At the r2SCAN meta-GGA level, Ti3TaNi12 [P-6m2, no. 187] shows an enthalpy of formation of -0.42 eV/atom.

According to r2SCAN meta-GGA, ScFeAl [Amm2, no. 38] has an enthalpy of formation of -0.37 eV/atom.

At the HSE06 hybrid DFT level, Ag3Sc2Au2Zn [P-4m2, no. 115] shows an enthalpy of formation of -0.40 eV/atom.

At the r2SCAN+rVV10 level, NH4(HF)3F [R3c] shows an enthalpy of formation of -1.36 eV/atom.

According to r2SCAN meta-GGA, Na2Pd5AlI2Br2 [I4/mmm, no. 139] has an enthalpy of formation of -0.88 eV/atom.

At the HSE06 hybrid DFT level, PtIr2 [P-3m1, no. 164] (remark: doubtful: it includes the strain energy of another functional's geometry) shows an enthalpy of formation of 0.04 eV/atom.

According to r2SCAN meta-GGA, Ni2Pd9Bi [P4/mmm] has an enthalpy of formation of -0.05 eV/atom.

At the r2SCAN+U level, monazite-type lanthanum chromate(V) shows an enthalpy of formation of -2.79 eV/atom.